compound	symmetry	functional	result
InSi2TaO8	I-4m2	SevenNet-0 (machine-learned potential)	unit cell volume 262.6 Å³; number of atoms in the cell 24
Nb$_3$N$_5$	Cmcm, No. 63	SevenNet-0 (machine-learned potential)	unit cell volume (32 atoms) 425.4 Å³
CaBaAs$_2$	P$\bar{6}$m2, No. 187	PET-OMat-S+D3(BJ) (machine-learned potential)	unit cell volume 123.2 Å³; number of formula units Z 1
Zn$_2$TaTi	P4/mmm, No. 123	r2SCAN+rVV10	unit cell volume (Z = 1) 61.51 Å³